Calculated properties

| crystal | space group | system | method | result | expt. |
|---|---|---|---|---|---|
| Ra3RhO6 | C2/m | - | r²SCAN | energy of formation -1.98 eV/atom | - |
| Sc₆As₃P₂Te | C2/m | - | r²SCAN | unscreened plasma energy of free electrons 3.20 eV; least unscreened plasma energy over polarisations 3.05 eV; lowest plasmon 17.31 eV; interband onset 0.70 eV; sunlight absorbed by an opaque piece 61 %; daylight through a 10 nm film 34 % | - |
| CaAu₂ZnAl | I-4m2 | - | r²SCAN | bulk modulus 82 GPa | - |
| SrPb3Te4 | Cmmm | Ba substituting for Sr, 1 in 4 | r²SCAN | lattice constant a 9.353 Å; lattice constant b 13.23 Å; lattice constant c 4.670 Å; mean distance from the doped site to its 6 nearest neighbours 3.409 Å; change in volume per atom 1.065 % | - |
| NH₄FrF₂ | Pnma | - | r²SCAN + SOC | valence spin splitting 0.00 meV; valence spin splitting coefficient α 0.00 eV Å; conduction spin splitting 0.00 meV; conduction spin splitting coefficient α 0.00 eV Å | - |
| InGa₂B₂As₅ | Cm | neutral As vacancy (V_As) (site 1 of 5), 30-atom supercell | HSE | theoretical widest gap near the Fermi level 0.272 eV; theoretical gap between filled and empty levels 0.272 eV; net spin moment of the cell 1 μB; largest spin moment on one atom 0.294 μB | - |
| FeTiTe₃ | P2₁/m | - | r²SCAN + SOC | magnetic anisotropy constant 0.48 MJ/m³; magnetic anisotropy energy 0.40 meV per magnetic atom | - |
| Hg₂Mg₄S₃Se₃ | P3m1 | - | GGA-PBEsol | elastic constant C13 37.05 GPa; elastic constant C33 80.14 GPa; elastic constant C44 13.53 GPa; Poisson's ratio (Hill average) 0.366; longitudinal speed of sound in a polycrystal 4.019 km/s; transverse speed of sound in a polycrystal 1.849 km/s | - |
| SrCdO₂ | Pmmn | - | HSE | theoretical band gap 2.90 eV | - |
| ordered Nb₂W₀.₅Mo₂.₅ | P4/mmm | - | r²SCAN | unscreened plasma energy of free electrons 7.61 eV; least unscreened plasma energy over polarisations 7.03 eV; lowest plasmon 11.17 eV; plasmonic quality −ε1/ε2 at 633 nm 0.15; sunlight absorbed by an opaque piece 33 %; daylight through a 10 nm film 19 % | - |
| RbNaAgCl₃ | P2₁/m | - | r²SCAN+rVV10 | quadrupole coupling size (Na) 0.975 MHz; highest NQR line (Na) 0.545 MHz; field gradient Vzz (Ag) -4.46 ×10²¹ V/m²; field gradient's asymmetry (Ag) 0.89 | - |
| chalcopyrite CdGeP₂ | - | - | DD-RSH-CAM with spin-orbit coupling | theoretical band gap 1.70 eV | band gap = 1.8 eV (0 K) |
| Sr₂InAs₂ | Cmc2₁ | - | r²SCAN+rVV10 | electrons per atom (filled shells, In 5s) 1.3; band centre from the Fermi level (filled shells, In 5s) -5.99 eV; electrons per atom (filled shells, In 5p) 2.0; electrons per atom (filled shells, As 4s) 1.7; band centre from the Fermi level (filled shells, As 4s) -10.89 eV; electrons per atom (filled shells, As 4p) 4.4 | - |
| La₂FeAl | Cm | - | r²SCAN | magnetisation 0.14 T; spin polarisation at Fermi level 29 % | - |
| alpha-PdBi₂ | C2/m | (010) surface, PdBi₂ termination above PdBi₂ | r²SCAN | tensile surface stress averaged over directions 0.8 N/m | - |
| CaBi₂F₁₂ | P-1 | - | r²SCAN+rVV10 | hole density of states mass 29 m_e; effective density of valence states at 300 K 3.9e+21 per cm³; distance to the next valence band 0.00 eV | - |
| Ba₂SrWO₆ | R-3 | - | HSE | theoretical band gap 4.50 eV | - |
| Cs3OAt | P63/mmc | - | r²SCAN+rVV10 | shear modulus 7.0 GPa; Young's modulus 17.6 GPa; Poisson ratio 0.25; density 5.15 g/cm³; hydrostatic bulk modulus 11.7 GPa; universal anisotropy index 0.53 | - |
| La₂SiO₂ | I4/mmm | - | r²SCAN | bulk modulus 59 GPa | - |
| In₂Au₃Sb₅ | R3m | - | HISS | volume 30.8 Å³/atom | - |
| LaMg₂N₂ | P-3m1 | - | r²SCAN | volume 14.2 Å³/atom | - |
| MnCr2Te6 | C2/m | - | r²SCAN + SOC | spin magnetisation 0.40 T | - |
| SnWS3Se | R3m | - | HISS | theoretical band gap 0.46 eV | - |
| MgGeSi | Cmcm | - | r²SCAN, with independent particles | film's extinction coefficient k at 365 nm 3.75; film's refractive index n at 365 nm 1.88 | - |